| Compound | Space group | Functional | Result |
|---|---|---|---|
| orthorhombic BaCaAgAu | Amm2 | r²SCAN | states at the Fermi level per eV per atom of its element (Ba 5d) 0.99; states at the Fermi level per eV per atom of its element (Ca 3d) 0.50; states at the Fermi level per eV per atom of its element (Ag 4d) 0.029; states at the Fermi level per eV per atom of its element (Au 5d) 0.039 |
| monoclinic Ca4NiPt | C2/c | r²SCAN | states at the Fermi level per eV per atom of its element (Ca 3d) 0.34; states at the Fermi level per eV per atom of its element (Ni 3d) 0.28; states at the Fermi level per eV per atom of its element (Pt 5d) 0.079 |
| tetragonal ZrRu4Al3 | P4/mmm | r²SCAN | states at the Fermi level per eV per atom of its element (Zr 4d) 0.20; states at the Fermi level per eV per atom of its element (Ru 4d) 1.18; states at the Fermi level per eV per atom of its element (Al 3p) 0.18 |
| Y8CAs3Se4 | R-3m | r²SCAN | states at the Fermi level per eV per atom of its element (Y 4d) 0.53; states at the Fermi level per eV per atom of its element (C 2p) 0.072; states at the Fermi level per eV per atom of its element (As 4s) 0.004; states at the Fermi level per eV per atom of its element (As 4p) 0.087; states at the Fermi level per eV per atom of its element (Se 4p) 0.073 |
| cubic LaYPdCu | F-43m | r²SCAN | states at the Fermi level per eV per atom of its element (La 5d) 0.83; states at the Fermi level per eV per atom of its element (La 4f) 0.12; states at the Fermi level per eV per atom of its element (Y 4d) 0.94; states at the Fermi level per eV per atom of its element (Pd 4d) 0.21; states at the Fermi level per eV per atom of its element (Cu 3d) 0.11 |
| cubic CaLaPdAg | F-43m | r²SCAN | states at the Fermi level per eV per atom of its element (Ca 3d) 0.33; states at the Fermi level per eV per atom of its element (La 5d) 1.30; states at the Fermi level per eV per atom of its element (La 4f) 0.087; states at the Fermi level per eV per atom of its element (Pd 4d) 0.16; states at the Fermi level per eV per atom of its element (Ag 4d) 0.052 |
| monoclinic Ti2Ni9Ir | C2/m | r²SCAN | states at the Fermi level per eV per atom of its element (Ti 3d) 0.34; states at the Fermi level per eV per atom of its element (Ni 3d) 0.87; states at the Fermi level per eV per atom of its element (Ir 5d) 0.88 |
| tetragonal TiVC | I-42d | r²SCAN | states at the Fermi level per eV per atom of its element (Ti 3d) 0.55; states at the Fermi level per eV per atom of its element (V 3d) 0.69; states at the Fermi level per eV per atom of its element (C 2p) 0.038 |
| orthorhombic ScPd | Cmcm | r²SCAN | states at the Fermi level per eV per atom of its element (Sc 3d) 0.82; states at the Fermi level per eV per atom of its element (Pd 4d) 0.11 |
| Ti2WPt | P4/mmm | r²SCAN | states at the Fermi level per eV per atom of its element (Ti 3d) 0.56; states at the Fermi level per eV per atom of its element (W 5d) 0.84; states at the Fermi level per eV per atom of its element (Pt 5d) 0.25 |
| LaSc2Ir9 | R-3m | r²SCAN | states at the Fermi level per eV per atom of its element (La 5d) 0.45; states at the Fermi level per eV per atom of its element (La 4f) 0.10; states at the Fermi level per eV per atom of its element (Sc 3d) 0.43; states at the Fermi level per eV per atom of its element (Ir 5d) 1.21 |
| orthorhombic scandium monosilicide (ScSi) | Pnma | r²SCAN | states at the Fermi level per eV per atom of its element (Sc 3d) 0.68; states at the Fermi level per eV per atom of its element (Si 3p) 0.13 |
| tetragonal ScAg8 | I4/mmm | r²SCAN | states at the Fermi level per eV per atom of its element (Sc 3d) 1.22; states at the Fermi level per eV per atom of its element (Ag 4d) 0.051 |
| hexagonal CrMnIr6 | P-6m2 | r²SCAN | states at the Fermi level per eV per atom of its element (Cr 3d) 0.80; states at the Fermi level per eV per atom of its element (Mn 3d) 0.52; states at the Fermi level per eV per atom of its element (Ir 5d) 0.67 |
| TiTa2Ru5B2 | P4/mbm | r²SCAN | states at the Fermi level per eV per atom of its element (Ti 3d) 0.18; states at the Fermi level per eV per atom of its element (Ta 5d) 0.32; states at the Fermi level per eV per atom of its element (Ru 4d) 0.19; states at the Fermi level per eV per atom of its element (B 2p) 0.077 |
| gamma′-trinickel aluminide | - | r²SCAN | states at the Fermi level per eV per atom of its element (Ni 3d) 0.54; states at the Fermi level per eV per atom of its element (Al 3p) 0.12 |
| orthorhombic CaMgAuIn | Cmc21 | r²SCAN | states at the Fermi level per eV per atom of its element (Ca 3d) 0.38; states at the Fermi level per eV per atom of its element (Au 5d) 0.053; states at the Fermi level per eV per atom of its element (In 5s) 0.032; states at the Fermi level per eV per atom of its element (In 5p) 0.60 |
| hexagonal Sc3RhPdGa3Ge | P-6 | r²SCAN | states at the Fermi level per eV per atom of its element (Ge 4p) 0.14 |
| Y3IrAu2In3 | P-62m | r²SCAN | states at the Fermi level per eV per atom of its element (Y 4d) 0.75; states at the Fermi level per eV per atom of its element (Ir 5d) 0.54; states at the Fermi level per eV per atom of its element (Au 5d) 0.062; states at the Fermi level per eV per atom of its element (In 5s) 0.023; states at the Fermi level per eV per atom of its element (In 5p) 0.57 |
| hexagonal Mg4RhPtSn2 | P-6m2 | r²SCAN | states at the Fermi level per eV per atom of its element (Rh 4d) 0.25; states at the Fermi level per eV per atom of its element (Pt 5d) 0.10; states at the Fermi level per eV per atom of its element (Sn 5s) 0.027; states at the Fermi level per eV per atom of its element (Sn 5p) 0.28 |
| Ca2Pd3As5 | Ibam | r²SCAN | states at the Fermi level per eV per atom of its element (Ca 3d) 0.16; states at the Fermi level per eV per atom of its element (Pd 4d) 0.34; states at the Fermi level per eV per atom of its element (As 4s) 0.061; states at the Fermi level per eV per atom of its element (As 4p) 0.43 |
| Pt2RhGe | P4/mmm | r²SCAN | states at the Fermi level per eV per atom of its element (Pt 5d) 0.62; states at the Fermi level per eV per atom of its element (Rh 4d) 1.00; states at the Fermi level per eV per atom of its element (Ge 4s) 0.003; states at the Fermi level per eV per atom of its element (Ge 4p) 0.018 |
| rhombohedral Y3Fe8Ni | R-3m | r²SCAN | states at the Fermi level per eV per atom of its element (Y 4d) 0.41; states at the Fermi level per eV per atom of its element (Fe 3d) 0.45; states at the Fermi level per eV per atom of its element (Ni 3d) 0.20 |
| Mn2Fe2Co2GaAl | P-4m2 | r²SCAN | states at the Fermi level per eV per atom of its element (Mn 3d) 0.50; states at the Fermi level per eV per atom of its element (Fe 3d) 1.31; states at the Fermi level per eV per atom of its element (Co 3d) 0.20; states at the Fermi level per eV per atom of its element (Ga 4s) 0.021; states at the Fermi level per eV per atom of its element (Ga 4p) 0.18; states at the Fermi level per eV per atom of its element (Al 3p) 0.15 |
| Hf3V4P4 | Immm | r²SCAN | states at the Fermi level per eV per atom of its element (Hf 5d) 0.42; states at the Fermi level per eV per atom of its element (V 3d) 1.13; states at the Fermi level per eV per atom of its element (P 3p) 0.078 |
| tetragonal ThIrBC | P4/nmm | r²SCAN | states at the Fermi level per eV per atom of its element (Th 6d) 0.19; states at the Fermi level per eV per atom of its element (Th 5f) 0.092; states at the Fermi level per eV per atom of its element (Ir 5d) 0.29; states at the Fermi level per eV per atom of its element (B 2p) 0.15; states at the Fermi level per eV per atom of its element (C 2p) 0.11 |
| monoclinic Pd2AgGa8 | C2/m | r²SCAN | states at the Fermi level per eV per atom of its element (Pd 4d) 0.18; states at the Fermi level per eV per atom of its element (Ag 4d) 0.051; states at the Fermi level per eV per atom of its element (Ga 4s) 0.087; states at the Fermi level per eV per atom of its element (Ga 4p) 0.22 |
| orthorhombic Sr3Ag4In4 | Immm | r²SCAN | states at the Fermi level per eV per atom of its element (Sr 4d) 0.63; states at the Fermi level per eV per atom of its element (Ag 4d) 0.057; states at the Fermi level per eV per atom of its element (In 5s) 0.055; states at the Fermi level per eV per atom of its element (In 5p) 0.84 |
| HfTiAg2 | P4mm | r²SCAN | states at the Fermi level per eV per atom of its element (Hf 5d) 0.59; states at the Fermi level per eV per atom of its element (Ti 3d) 0.90; states at the Fermi level per eV per atom of its element (Ag 4d) 0.033 |
| hexagonal BaAgSn | P63/mmc | r²SCAN | states at the Fermi level per eV per atom of its element (Ba 5d) 0.70; states at the Fermi level per eV per atom of its element (Ag 4d) 0.13; states at the Fermi level per eV per atom of its element (Sn 5s) 0.023; states at the Fermi level per eV per atom of its element (Sn 5p) 1.98 |
| tetragonal Ni6CuAl | P4/mmm | r²SCAN | states at the Fermi level per eV per atom of its element (Ni 3d) 0.70; states at the Fermi level per eV per atom of its element (Cu 3d) 0.28; states at the Fermi level per eV per atom of its element (Al 3p) 0.15 |
| orthorhombic Ba2AuSe | Cmcm | r²SCAN+rVV10 | states at the Fermi level per eV per atom of its element (Ba 5d) 0.94; states at the Fermi level per eV per atom of its element (Au 5d) 0.042; states at the Fermi level per eV per atom of its element (Se 4p) 0.044 |